DFT results

DFT-r2SCAN run on In4Se5 (I4/m) finished: net magnetic moment = 0.00 μB per atom